Within r2SCAN, Ni7Pd [P4/mmm] is found to have a cell volume V (8 atoms) of 88.96 Å³.

Co2Ga3 [P-3m1] was studied in r2SCAN, where its cell volume equals 67.40 Å³ and its number of atoms in the cell equals 5.

Within PBE, BaPbZr2O6 [P4/mmm] is found to have a unit cell volume (Z = 1) of 149.1 Å³ and a volume per atom of 14.91 Å³.

ZnAl2Se4 [I-4] was studied in r²SCAN+rVV10, where its conventional cell volume equals 332.5 Å³ and its number of formula units Z equals 2.

muriate of potash [Pm3̄m] was studied in r2SCAN, where its volume of the unit cell equals 53.45 Å³ and its number of formula units Z equals 1.

Cs₃RbCd₂F₉ [P3̄m1] was studied in r2SCAN, where its conventional cell volume equals 299.7 Å³ and its number of atoms in the cell equals 15.

Within r2SCAN, Cs₄PtCN₂ [C2/m] is found to have a unit-cell volume (16 atoms) of 557.1 Å³ and a volume per atom of 34.82 Å³.

Within r²SCAN+rVV10, Cs₂LiCrI₆ [P3̄m1] is found to have a volume of the conventional unit cell of 381.7 Å³, a number of formula units Z of 1 and a volume per atom of 38.17 Å³.

Within r2SCAN, aluminium orthovanadate [Pnnm] is found to have a unit-cell volume of 431.3 Å³, a number of formula units Z of 4 and a volume per atom of 17.97 Å³.

Within r2SCAN, Y₅Zr₃N₈ [R3̄m] is found to have a conventional cell volume (hexagonal axes) of 647.0 Å³ and a number of atoms in the cell of 48.

Within PET-OMAD-S (machine-learned potential), La2AlAs3 [P-6m2] is found to have a cell volume of 152.9 Å³ and a number of formula units Z of 1.

Sr₂CuCoSi₂ [P4̄m2] was studied in r²SCAN+rVV10, where its unit-cell volume (Z = 1) equals 139.8 Å³.

Within PBEsol+D3(BJ), body-centered cubic elemental lithium is found to have a cell volume (2 atoms) of 37.32 Å³ and a volume per atom of 18.66 Å³.

Tl₂Pb₂S₃ [C2/m] was studied in r2SCAN, where its cell volume (Z = 2) equals 406.0 Å³.

lead(II) titanate [Amm2] was studied in PET-MAD-S 1.6+D3(BJ) (machine-learned potential), where its volume of the conventional unit cell equals 123.8 Å³ and its number of atoms in the cell equals 10.

lead(II) chromate [P2₁/c] was studied in r²SCAN, at 300 K with vibrations, where its unit cell volume equals 359.0 Å³ and its number of atoms in the cell equals 24.